First-principles data

## tetragonal KPt2As2 (No. 139)
DFT-r2SCAN results
unit cell volume (10 atoms): 230.9 Å³

## trigonal PtCu2Al (No. 164)
DFT-r2SCAN results
unit cell volume (Z = 1): 53.63 Å³
volume per atom: 13.41 Å³

## tetragonal Co5Pd3 (No. 129)
DFT-r2SCAN results
unit cell volume: 401.6 Å³
number of formula units Z: 4
volume per atom: 12.55 Å³

## tetragonal Hf2VGe2 (No. 127)
SG4 results
unit cell volume: 168.5 Å³
number of atoms in the cell: 10

## Zr2SSe3 (P3m1)
PBE+D3(BJ) results
unit cell volume: 141.9 Å³
number of formula units Z: 1

## LaPo (Fm-3m)
DFT-PBEsol results
unit cell volume (Z = 4): 280.0 Å³

## rhombohedral HGaO2 (No. 160)
DFT-PBEsol results
unit cell volume (hexagonal axes, Z = 3): 103.8 Å³

## tetragonal TiMoN2 (No. 123)
PET-OMat-S (machine-learned potential) results
unit cell volume (4 atoms): 39.42 Å³

## tetragonal MgLaSn2 (No. 123)
MACE-MPA-0 (machine-learned potential) results
unit cell volume: 107.4 Å³
number of atoms in the cell: 4

## half-Heusler TiNiSb
DFT-PBEsol results
unit cell volume (Z = 4): 202.5 Å³

## NiAs-type NbS
DFT-r2SCAN results
unit cell volume: 62.44 Å³
number of atoms in the cell: 4

## CuMg2GaS4 (I-42m)
DFT-r2SCAN results
unit cell volume: 329.6 Å³
number of atoms in the cell: 16
volume per atom: 20.60 Å³

## orthorhombic Ag2PdO2 (No. 71)
vdW-DF3-opt2 results
unit cell volume (Z = 2): 136.3 Å³

## tetragonal BaAgPS4 (No. 82)
DFT-HSE06 results
unit cell volume (Z = 2): 419.6 Å³

## tetragonal SnTiO3
DFT-r2SCAN results
unit cell volume: 66.09 Å³
number of atoms in the cell: 5
volume per atom: 13.22 Å³

## tetragonal BaRh2Sb2 (No. 139)
rVV10 results
unit cell volume (Z = 2): 257.8 Å³

## monoclinic HfZrSn2S8 (No. 12)
DFT-r2SCAN results
unit cell volume: 570.3 Å³
number of formula units Z: 2

## tetragonal RuPb2 (No. 123)
PET-OMAD-S (machine-learned potential) results
unit cell volume (Z = 1): 70.77 Å³

## orthorhombic K2PdClBr3 (No. 38)
DFT-HSE06 results
unit cell volume: 475.8 Å³
number of atoms in the cell: 14

## monoclinic Li2WO3(TeO3) (No. 14)
B3LYP results
unit cell volume (Z = 4): 512.4 Å³
volume per atom: 12.81 Å³

## RbGaSnTe4 (P4/nbm)
r²SCAN+rVV10 results
unit cell volume: 534.0 Å³
number of formula units Z: 2

## Ni3Sn2Bi (Cmcm)
DFT-r2SCAN results
unit cell volume: 424.4 Å³
number of atoms in the cell: 24

## CdZnS2 (Pmc21)
DFT-r2SCAN results
unit cell volume: 178.6 Å³
number of atoms in the cell: 8

## monoclinic ScZrFeSi2 (No. 12)
DFT-PBEsol results
unit cell volume (Z = 4): 312.4 Å³